formula	symmetry	method	remark	result
PbSnF8	C2/m	r2SCAN	-	reaction energy for F2 evolution 1.67 eV per molecule; first-stage gravimetric F2 release capacity 4.0 %
α-chromium tetrafluoride	-	r2SCAN+rVV10	the crystal is unstable	reaction energy for F2 evolution 2.18 eV per molecule